| formula | space group | case | measured | functional | remark | net moment [μB/atom] |
|---|---|---|---|---|---|---|
| CoMn4O8 | C2/m | - | - | DFT (r2SCAN) | - | 0.23 |
| CaZn$_3$Te$_4$ | I-42m | - | - | hybrid DFT (HSE06) | - | 0.00 |
| NaTl$_2$CrCl$_6$ | P-3m1 | - | - | r2SCAN+rVV10 | - | 0.30 |
| nickel | I4/mmm | - | Ni (fcc, Fm-3m): saturation moment per atom = 0.604 μB | DFT (r2SCAN) | - | 0.69 |
| Hf$_2$TiVN | P4/mmm | in the Hf$_2$TiTaN lattice | - | DFT (PBEsol) | - | 0.00 |
| ScZrZn | Cmcm | - | - | DFT (r2SCAN) | - | 0.00 |
| La$_2$MgMoO$_6$ | P-1 | - | - | r2SCAN+U | - | 0.00 |
| K$_3$Mo$_{10}$O$_{30}$ | C2/m | - | - | PBE+D3 | - | 0.00 |
| Ru$_2$O$_5$ | C2/c | - | - | DFT (r2SCAN) | - | 0.00 |
| Al$_3$B$_8$ | Fmmm | - | - | DFT (PBEsol) | - | 0.00 |
| Ti$_5$Mo | P4/mmm | - | - | DFT (r2SCAN) | - | 0.00 |
| Pu2Pt | Pnma | - | - | DFT (r2SCAN) | - | 3.97 |
| RaYCuFeO$_5$ | P4mm | - | - | r2SCAN+U | - | 0.00 |
| PuNbO$_4$ | C2/c | - | - | DFT (r2SCAN) | - | 0.00 |
| Si$_2$Te | Pmmn | - | - | r2SCAN+rVV10 | - | 0.00 |
| Sr$_2$RuAlO$_6$ | Fm-3m | - | - | DFT-LDA | not the ground state | 0.14 |
| Ti$_6$Rh$_2$Al | C2/m | - | - | DFT (r2SCAN) | - | 0.27 |
| SrScS$_2$ | R-3m | - | - | DFT (r2SCAN) | - | 0.00 |
| Y$_4$AgIn | P4/mmm | - | - | DFT (r2SCAN) | - | 0.42 |
| Nb$_3$Cr$_2$In | P6$_3$/mmc | - | - | DFT (r2SCAN) | - | 0.00 |
| CoNi2Zn | P4/mmm | - | - | PBEsol+SOC | - | 0.61 |
| BaMnSe$_3$ | P6$_3$/mmc | - | - | r2SCAN+rVV10 | - | 0.00 |
| LiEuPS$_4$ | I4$_1$/acd | - | - | DFT (r2SCAN) | - | 1.00 |
| thallium cobalt trichloride | P6$_3$/mmc | spiral magnetic structure, 90° turn angle | - | hybrid DFT (HSE06) | - | 0.00 |
| Rb$_2$NpI$_5$Cl | I4mm | - | - | r2SCAN+rVV10 | - | 0.00 |
| trinickel boride | Pnma | - | - | DFT (r2SCAN) | - | 0.00 |
| Ca$_2$AlF$_7$ | Pnma | - | - | DFT (r2SCAN) | - | 0.00 |
| LiLa$_2$FeO$_6$ | R-3 | -0.75% uniaxial deformation along [0001] | - | LDA+U | not the ground state | 0.30 |
| Cs2CoRhS4 | Imm2 | - | - | DFT (r2SCAN) | - | 0.25 |
| Na2MnPuSe4 | P2/m | - | - | DFT (r2SCAN) | - | 1.12 |
| La$_2$Ni$_3$RhAs$_4$ | P-4m2 | - | - | DFT (r2SCAN) | - | 0.11 |
| NaLiSbCl$_6$ | P-31c | - | - | r2SCAN+rVV10 | - | 0.11 |